In2AlVO6 in No. 187 was studied in r²SCAN (remark: the magnetic order is undecided), where its max. atomic moment equals 1.46 μ_B, its magnetization equals 0.21 T, its unsigned degree of spin polarisation at E_F equals 95 % and its FM stabilisation energy against the most favourable competing order equals 0.0 meV per magnetic atom.

Na2Gd2MgSi4O12F2 in P21/c was studied in r²SCAN, where its zz component of the F electric-field-gradient tensor in its principal axis system equals -3.47 ×10²¹ V/m² and its F quadrupolar asymmetry parameter η_Q equals 0.65.

ScGaAl in Pnma was studied in r²SCAN, where its modulus of the gallium nuclear quadrupole coupling e²Qq/h equals 22.5 MHz, its highest zero-field quadrupole resonance frequency of the Ga nuclei equals 11.3 MHz, its zz component of the Al electric-field-gradient tensor in its principal axis system equals 1.13 ×10²¹ V/m², its Al quadrupolar asymmetry parameter η_Q equals 0.55, its modulus of the aluminum nuclear quadrupole coupling e²Qq/h equals 4.00 MHz and its highest zero-field quadrupole resonance frequency of the Al nuclei equals 1.14 MHz.

Within HSE06, interstitial beryllium diffusion in rutile SnO2 (charge state +2) is found to have a migration energy (E_m) parallel to [0 0 1] of 0.78 eV.

Within r²SCAN, CaPd4Zn8 in No. 139 is found to have an atomic volume of 15.8 Å³ per atom.

Al5P3Se3 in Pmm2 was studied in r²SCAN, where its c-axis electron effective mass equals 0.35 m_e, its effective electron mass in the b direction equals 0.42 m_e and its conduction-band effective mass along a equals 0.48 m_e.

Within r²SCAN, Mg3AgSn2 in No. 123 is found to have an atomic volume of 21.7 Å³ per atom.

CaMg4Au5 in No. 123 was studied in r²SCAN, where its absorption cross section per unit volume of a small sphere in water from 400 to 700 nm equals 12 μm²/μm³ and its absorption cross section per unit volume of a small sphere in water from 700 to 1350 nm equals 2.5 μm²/μm³.

Within PBEsol, the point defect Se(S) in V2CS in No. 166 (1 in 7) is found to have a DOS near E_F (about ±0.4 eV) of 0.667 states/eV per atom.

Within r²SCAN, Sc2Pd3Zn4 in No. 12 is found to have a width of the energy range where the principal components of Re ε differ in sign of 0.00 eV and an average interband contribution to Im(ε) in the 800–2500 nm range of 33.

Within HSE06, SrLaAgIn in No. 216 is found to have a bulk modulus B_0 of 40 GPa.

Within r2SCAN+rVV10 with HSE06 band edges, Fm-3m CaS(100) on Fdd2 PdF4(010), fit 3 is found to have an E_v(CaS) - E_v(PdF4) of 0.542 eV and an E_c(CaS) - E_c(PdF4) of 0.982 eV.

Mg3(PO4)2·8H2O in C2/m was studied in HSE06, where its calculated min. direct gap equals 7.08 eV and its calculated SOC-corrected band gap equals 7.08 eV.

Within r²SCAN, the RbScO2(10-11) surface in No. 166 (half a layer of Rb termination above O) is found to have a mean in-plane tensile surface stress of 0.4 N/m.

a Pt (110)/BaCl2 (001) junction was studied in r2SCAN+rVV10, where its shortest interfacial contact distance equals 2.39 Å and its interface dipole potential equals 1.63 eV.

Electrons in SrB2S4 in P21/c was studied in r2SCAN+SOC, where its Seebeck coefficient at 600 K and a carrier concentration of 1e+18 cm⁻³ equals -704 μV K⁻¹, its Seebeck coefficient at 600 K and a carrier concentration of 1e+19 cm⁻³ equals -506 μV K⁻¹, its Seebeck coefficient at 600 K and a carrier concentration of 1e+20 cm⁻³ equals -311 μV K⁻¹ and its Seebeck coefficient at 600 K and a carrier concentration of 1e+21 cm⁻³ equals -129 μV K⁻¹.